First-principles data

At the r2SCAN level, Na2SnF6 (P42/mnm) shows a pressure derivative of the band gap of 52.9 meV/GPa, a calculated bandgap volume deformation potential α_V of -2.18 eV, a calculated slope of the minimum direct gap vs. ln(V/V_0) of -2.18 eV and a B of 41.3 GPa.